formula & space group & functional & result \\
\hline
Mo₄TeSSe₆ & Cm, monoclinic & HSE06+D3(BJ) & unit cell volume 457.2 Å³; number of formula units Z 2 \\
CH3N3O2Se & P-1 & r²SCAN+D3(BJ) & unit cell volume 232.5 Å³; number of formula units Z 2 \\
Zr₄CuPdAs₆ (zirconium copper palladium arsenide) & I-42m, tetragonal & r²SCAN+SOC & unit cell volume (24 atoms) 448.6 Å³ \\
BiSbS₃ & Cm, monoclinic & PBE+D3(BJ) & unit cell volume (30 atoms) 737.9 Å³ \\
Sc₂InP (scandium indium phosphide) & C2/m, monoclinic & DFT (r2SCAN) & unit cell volume 175.6 Å³; number of formula units Z 2; volume per atom 21.95 Å³ \\
PdNiSn intermetallic & P4/nmm, tetragonal & BEEF-vdW & unit cell volume 100.4 Å³; number of formula units Z 2 \\
AgAlW₂O₈ (silver aluminum tungsten oxide) & P2/c, monoclinic & optB88-vdW & unit cell volume 283.1 Å³; number of atoms in the cell 24 \\
Zr₂Ti₄GeAs₂ & Amm2, orthorhombic & DFT (r2SCAN) & unit cell volume (Z = 2) 319.4 Å³; volume per atom 17.74 Å³ \\
La₃Co₂C₃ (lanthanum cobalt carbide) & P1, triclinic & DFT (r2SCAN) & unit cell volume 296.2 Å³; number of formula units Z 2 \\
Rb₂Fe(SO₄)F₂ & P2₁/m, monoclinic & r²SCAN+U & unit cell volume (Z = 2) 330.6 Å³; volume per atom 16.53 Å³ \\
LiInSb (lithium indium antimonide) & F-43m, cubic & DFT (r2SCAN) & unit cell volume 279.4 Å³; number of atoms in the cell 12; volume per atom 23.28 Å³ \\
AgNO3 & R-3c & SevenNet-0 (machine-learned potential) & unit cell volume (hexagonal axes) 414.9 Å³; number of formula units Z 6 \\
GaAlS₂ (gallium aluminum sulfide) & P-6m2, hexagonal & PET-OMAD-S+D3(BJ) (machine-learned potential) & unit cell volume 162.2 Å³; number of formula units Z 2; volume per atom 20.27 Å³ \\
W₂Sn₂Te₅S₃ & P1, triclinic & rVV10 & unit cell volume 335.0 Å³; number of formula units Z 1 \\
Ca3In6BiSb2 & C2/m & PET-OMat-S (machine-learned potential) & unit cell volume (Z = 2) 673.8 Å³; volume per atom 28.07 Å³ \\
Na₂MgSiO₄ & Pc, monoclinic & DFT (r2SCAN) & unit cell volume 201.3 Å³; number of formula units Z 2 \\